With DFT (r2SCAN), we obtain for MgSc3Si [I4/mmm, No. 139] a crystallographic density Dx of 2.89 g/cm3, an E_hull (compound itself excluded from the hull) of 71 meV per atom, a crystal binding energy relative to isolated atoms of 4.07 eV per atom and a density of states at the Fermi level of 0.74 per eV per atom.
Calculations on the Al2O3 (01−12) (corundum type)/Ag (111) interface with r²SCAN+rVV10 (remark: this method failed a lab check: a work of adhesion's change between two substrates) yield a reversible work per unit area to separate the interface into two free surfaces of 0.860 J/m², a work of adhesion (lesser of the work of separation and twice the metal surface energy) of 0.861 J/m² and a Young–Dupré contact angle of 108 degrees. Measurements on Ag on Al2O3 find a work of adhesion of 0.435 J/m² (polycrystal, sintered at 700 C in H2).
Calculations on C15 Ni2Ca with DFT (r2SCAN) yield a Curie point of 84 K, a mean-field estimate of the ordering temperature of 95 K, a Curie–Weiss θ of 95 K and a magnon bandwidth W of 332 meV.
With DFT (r2SCAN), we obtain for Mo4NbHf [F-43m, No. 216] a hafnium 5d occupation number per atom of 2.8, a barycentre of the filled part of the Hf 5d band referenced to the Fermi energy of -2.13 eV, a niobium 4d occupation number per atom of 4.1, a barycentre of the filled part of the Nb 4d band referenced to the Fermi energy of -2.03 eV, a molybdenum 4d occupation number per atom of 5.2 and a barycentre of the filled part of the Mo 4d band referenced to the Fermi energy of -2.65 eV.
Calculations on Cu3RuS4 [I-42m] with DFT (r2SCAN) yield a PDOS(EF) of copper 3d orbitals per eV per atom of Cu of 0.22, a PDOS(EF) of ruthenium 4d orbitals per eV per atom of Ru of 0.94 and a PDOS(EF) of sulfur 3p orbitals per eV per atom of S of 0.30.
With r²SCAN + spin-orbit coupling, we obtain for BiAuSeS [R3m] (remark: The undoped crystal's own electrons and holes change the coefficient by 10 μV/K or more up to 10¹⁹ per cm³ at 600 K and up to 10²⁰ at 900 K, and the second set's often at heavier doping and lower temperature too. Those values, of which some even have their sign reversed, hang on the gap, and on giving electrons and holes the same relaxation time. r2SCAN usually makes a gap too narrow. HSE06 gives these bands a gap of 0.71 eV) an undoped a-axis Seebeck coefficient at 300 K of -462 μV K⁻¹, an undoped a-axis Seebeck coefficient at 600 K of -243 μV K⁻¹, an undoped a-axis Seebeck coefficient at 900 K of -174 μV K⁻¹, a Sc (undoped, 300 K) of 521 μV K⁻¹, a Sc (undoped, 600 K) of 429 μV K⁻¹ and a Sc (undoped, 900 K) of 400 μV K⁻¹.
With DFT (r2SCAN), we obtain for Heusler SnCrRu2 a V/N of 14.8 A^3/atom.
Calculations on LaCa3As3 [P213, No. 198] with r²SCAN+rVV10 and r²SCAN yield a highest electromechanical coupling k² in the thickness-shear mode of 1.1 %, a maximum effective transverse piezoelectric stress constant of a clamped thin film of 0.31 C/m² and a maximum energy harvesting figure of merit of 0.47 GPa.
With r²SCAN+rVV10, we obtain for HgAcCsS3 [P21/m, No. 11] a calculated Eg^dir of 2.05 eV and a bandgap calculated with spin–orbit coupling (SOC) of 2.01 eV.
With r²SCAN+rVV10 with HSE06 band edges, we obtain for the aluminum vacancy in AlSiSe3 [P-31m, No. 162] (remark: further charges may be stable) a (−2/−3) triple acceptor level above the valence band of 1.89 eV and a (−2/−3) triple acceptor level below the conduction band of 0.62 eV.
With r²SCAN and r²SCAN+rVV10, we obtain for Bi2Mg2Ba [P-3m1, No. 164] a highest polar LO phonon frequency of 246 cm-1.
With DFT (r2SCAN), we obtain for IrCoSc [Imma, No. 74] an Im ε_inter at ħω = 3 eV of 16 and an Im ε_inter at ħω = 5 eV of 8.7.
With PET-OMat-S (machine-learned potential), we obtain for Al2Co3W [P4/mmm, No. 123] (under biaxial strain of +1.5% in the (001) plane) a V/N of 12.3 A^3/atom.
Calculations on the bixbyite-type Sc2O3 (110)/Hf (0001) interface with r²SCAN+rVV10 yield an interface distance d_int of 1.18 Å.
Calculations on AgLa2Si [Amm2, No. 38] with DFT (r2SCAN) yield a CIE L* of 76, an a* value of 1, a b* (CIELAB color) of 3 and a C*ab of 3.
With r²SCAN+rVV10, we obtain for LiAuI6 [P-1] an effective mass of electrons in the layer plane of 1.7 m₀, a m*_DOS (electrons) of 1.8 m₀, a conduction band effective density of states Nc at 300 K of 6e+19 cm^-3, an E_CB2 − E_CB1 of 0.90 eV, a hole mass of 1.3 m₀ and an in-plane mh* of 2.2 m₀.